Task: estimate the HSE06 + spin-orbit coupling result for Zr3Ni4Bi2Sb2 [I-42m].
Answer: undoped electrical conductivity over relaxation time along the a axis at 300 K 3e-05 ×10¹⁸ per Ω m s, undoped electrical conductivity over relaxation time along the a axis at 600 K 0.027 ×10¹⁸ per Ω m s, undoped electrical conductivity over relaxation time along the a axis at 900 K 0.34 ×10¹⁸ per Ω m s, σcc/τ at zero doping and T = 300 K 1.4e-05 ×10¹⁸ per Ω m s, σcc/τ at zero doping and T = 600 K 0.016 ×10¹⁸ per Ω m s and σcc/τ at zero doping and T = 900 K 0.23 ×10¹⁸ per Ω m s

Task: estimate the r2SCAN+U result for hexagonal dysprosium manganite [P63cm, No. 185].
Answer: paramagnetic Curie temperature θp with 4f moments omitted -97 K